Q: What does DFT-HSE06 give for AgNa3O2 (space group Ibam)?
A: The unit cell volume (24 atoms) is 351.1 Å³.

Q: What does DFT-r2SCAN give for ThPdSn (space group P63mc)?
A: The volume of the unit cell is 146.9 Å³ and the number of atoms in the cell is 6.

Q: What does r2SCAN+D3 give for BLiO3Sr (space group P21/c)?
A: The unit cell volume (24 atoms) is 273.1 Å³.

Q: What does DFT-r2SCAN give for yttrium selenide fluoride (space group P63/mmc)?
A: The volume of the conventional unit cell is 256.9 Å³, the number of formula units Z is 4 and the volume per atom is 21.41 Å³.

Q: What does DFT-r2SCAN give for CaPd2Zn2 (space group Fmmm)?
A: The unit cell volume is 373.0 Å³, the number of atoms in the cell is 20 and the volume per atom is 18.65 Å³.

Q: What does DFT-r2SCAN give for AgAl4Ca2Pt3 (space group P-4m2)?
A: The unit-cell volume (10 atoms) is 190.8 Å³.

Q: What does r2SCAN+rVV10 give for rubidium auride (space group Pm-3m)?
A: The unit cell volume (Z = 1) is 65.38 Å³.

Task: estimate the DFT-r2SCAN result for Hf3N (space group R-3m).
Answer: conventional cell volume (hexagonal axes) 206.5 Å³ and number of formula units Z 3

Task: estimate the DFT-r2SCAN result for AuNi4S8 (space group F-43m).
Answer: unit cell volume (52 atoms) 895.4 Å³

Task: estimate the DFT-r2SCAN result for Sc2Si2SrTh (space group P4/nmm).
Answer: unit-cell volume 306.4 Å³ and number of atoms in the cell 12

Task: estimate the PET-OMAD-S (machine-learned potential) result for Al2As5Ga2In (space group I-4m2).
Answer: cell volume V 477.0 Å³ and number of formula units Z 2

Q: What does DFT (LDA) give for PbSn2O3 (space group P4/nmm)?
A: The cell volume V (12 atoms) is 214.0 Å³ and the volume per atom is 17.83 Å³.

Task: estimate the DFT-r2SCAN result for thallium titanyl phosphate (space group Pnna).
Answer: conventional cell volume 886.4 Å³ and number of formula units Z 8

Q: What does MACE-MPA-0 (machine-learned potential) give for FeGaNiPt (space group F-43m)?
A: The unit-cell volume (Z = 4) is 218.3 Å³.

Q: What does DFT-r2SCAN give for B19 AuCd?
A: The cell volume V (4 atoms) is 75.24 Å³.

Task: estimate the GFN1-xTB (tight binding) result for GeSi5 (space group P3m1).
Answer: unit cell volume 134.0 Å³, number of formula units Z 1 and volume per atom 22.33 Å³

Q: What does DFT-r2SCAN give for Cu4Ge2HgS2Se6Zn (space group Cm)?
A: The cell volume is 692.6 Å³, the number of atoms in the cell is 32 and the volume per atom is 21.64 Å³.

Q: What does PET-OMAD-S (machine-learned potential) give for Al2CuTa (space group I4/mmm)?
A: The unit cell volume (Z = 2) is 120.7 Å³ and the volume per atom is 15.08 Å³.

Task: estimate the DFT-PBEsol result for La2NiZnO6 (space group R-3).
Answer: cell volume (hexagonal axes, Z = 3) 340.7 Å³

Task: estimate the MACE-MPA-0 (machine-learned potential) result for Rb4S4Se (space group P-43m).
Answer: conventional cell volume (Z = 1) 322.6 Å³

Task: estimate the DFT (LDA) result for Ba3Cu2O5S2Sc2 (space group I4/mmm).
Answer: volume of the conventional unit cell 439.4 Å³, number of formula units Z 2 and volume per atom 15.69 Å³

Task: estimate the r2SCAN+rVV10 result for C6H4INS2 (space group P212121).
Answer: unit-cell volume 786.8 Å³ and number of atoms in the cell 56

Q: What does rev-vdW-DF2 give for Nb3ReSe8 (space group Cm)?
A: The unit-cell volume (24 atoms) is 510.2 Å³.

Q: What does DFT-r2SCAN give for AsPt5Se3 (space group P21)?
A: The volume of the unit cell is 336.1 Å³ and the number of atoms in the cell is 18.